First-principles data

Within r²SCAN, tetragonal La$_2$Rh$_4$GaGe$_3$ (P$\bar{4}$m2) is found to have a unit cell volume (10 atoms) of 186.0 Å³. Within r²SCAN, PbOsO4 (Cmcm) is found to have a volume of the unit cell (Z = 4) of 323.8 Å³ and a volume per atom of 13.49 Å³. Hf5Ga2C3 (R-3m) was studied in PET-OMAD-S (machine-learned potential), where its unit cell volume (hexagonal axes) equals 457.2 Å³ and its number of formula units Z equals 3. orthorhombic ScTcSi (Pnma) was studied in r²SCAN, where its volume of the conventional unit cell equals 191.8 Å³, its number of formula units Z equals 4 and its volume per atom equals 15.98 Å³. monoclinic AgAu$_3$In (C2/c) was studied in r²SCAN, where its conventional cell volume (Z = 4) equals 364.6 Å³ and its volume per atom equals 18.23 Å³. Within MACE-MPA-0 (machine-learned potential), monoclinic PtNi$_3$Si$_4$ (Pm) is found to have a volume of the unit cell of 103.5 Å³ and a number of formula units Z of 1. hexagonal Mg$_6$AgGa$_2$ (P$\bar{6}$2m) was studied in r²SCAN, where its conventional cell volume equals 176.9 Å³ and its number of atoms in the cell equals 9. Within rev-vdW-DF2, monoclinic PdWSe$_4$ (P2/m) is found to have a unit cell volume of 127.4 Å³ and a number of atoms in the cell of 6. Co3Se4 (C2/m) was studied in HISS, where its unit cell volume equals 247.0 Å³ and its number of formula units Z equals 2. Within LAK, In2GaAlAs4 (P3m1) is found to have a unit cell volume (8 atoms) of 214.4 Å³. rhombohedral Si$_2$Se$_3$ (R$\bar{3}$m) was studied in r2SCAN+rVV10, where its unit-cell volume (hexagonal axes) equals 309.9 Å³, its number of formula units Z equals 3 and its volume per atom equals 20.66 Å³. rhombohedral CsBiF$_6$ (R$\bar{3}$) was studied in GGA-PBE, where its volume of the unit cell (hexagonal axes, Z = 3) equals 498.9 Å³. Within r²SCAN, rhombohedral Pt$_2$AgB (R3m) is found to have a unit cell volume (hexagonal axes, Z = 3) of 172.5 Å³. rhombohedral PtNi$_2$Cu$_3$ (R$\bar{3}$m) was studied in r²SCAN, where its conventional cell volume (hexagonal axes, Z = 6) equals 428.5 Å³. Within GGA-PBE, rhombohedral Al$_4$P$_2$AsSb (R3m) is found to have a unit cell volume (hexagonal axes) of 567.4 Å³ and a number of formula units Z of 3. cubic double perovskite Ba$_2$YBiO$_6$ was studied in PET-OMAD-S (machine-learned potential), where its cell volume equals 629.4 Å³, its number of atoms in the cell equals 40 and its volume per atom equals 15.73 Å³. Within HSE, tetragonal zircon BiVO$_4$ is found to have a volume of the unit cell of 342.6 Å³ and a number of atoms in the cell of 24. Within vdW-DF2, monoclinic Nb$_6$V$_4$CrFe (C2/m) is found to have a unit cell volume of 388.9 Å³ and a number of atoms in the cell of 24. Within MACE-MPA-0 (machine-learned potential), trigonal Mg$_3$Hg$_5$S$_7$Se (P3m1) is found to have a volume of the unit cell (16 atoms) of 416.5 Å³. Within PET-OMat-S (machine-learned potential), tetragonal V$_5$Cr$_4$Ni (P4/mmm) is found to have a cell volume of 123.6 Å³ and a number of formula units Z of 1. trigonal In$_3$Sb$_2$As (P3m1) was studied in PET-OMAD-S+D3(BJ) (machine-learned potential), where its volume of the conventional unit cell equals 187.9 Å³, its number of formula units Z equals 1 and its volume per atom equals 31.31 Å³. Within GGA-PBEsol, LiNbRuPb (F-43m) is found to have a cell volume (Z = 4) of 256.0 Å³. cubic PbS (Pm$\bar{3}$m) was studied in vdW-DF3-opt1, where its volume of the unit cell equals 46.93 Å³, its number of formula units Z equals 1 and its volume per atom equals 23.46 Å³. trigonal HfSSe (P3m1) was studied in PBE+D3(BJ), where its unit cell volume equals 68.58 Å³ and its number of formula units Z equals 1. Within GGA-PBEsol, trigonal NbTaN$_2$ (P$\bar{3}$m1) is found to have a unit cell volume of 42.92 Å³, a number of formula units Z of 1 and a volume per atom of 10.73 Å³. CsLiCuAgBr4 (C2) was studied in PBE0, where its unit cell volume equals 548.1 Å³ and its number of atoms in the cell equals 16. tetragonal Y$_2$ScAlO$_6$ (P4/mmm) was studied in GGA-PBEsol, where its cell volume equals 112.8 Å³ and its number of atoms in the cell equals 10. MgBiS2I (C2/m) was studied in GGA-PBEsol, where its unit cell volume (20 atoms) equals 498.9 Å³ and its volume per atom equals 24.94 Å³. Within r2SCAN+D3(BJ), rhombohedral AlSCl (R3m) is found to have a cell volume V (hexagonal axes, 9 atoms) of 206.5 Å³. trigonal Sn$_6$S$_5$Se (P$\bar{3}$m1) was studied in GGA-PBEsol, where its volume of the unit cell equals 289.2 Å³ and its number of formula units Z equals 1. Within r²SCAN, monoclinic Ag$_2$HgSnSe$_3$S (Cm) is found to have a unit-cell volume of 435.6 Å³ and a number of formula units Z of 2. Within r2SCAN+U, monoclinic Sr$_2$LaCoO$_5$ (P2$_1$/m) is found to have a cell volume of 1017 Å³, a number of formula units Z of 8 and a volume per atom of 14.13 Å³.